YGeS [P4/nmm, #129] by r2SCAN → resistivity–mean free path product along the worst axis 173 ×10⁻¹⁶ Ω m²
Mg-Au compound Mg₅Au₆ [Immm, #71] by r2SCAN → resistivity–mean free path product along the worst axis 15.8 ×10⁻¹⁶ Ω m²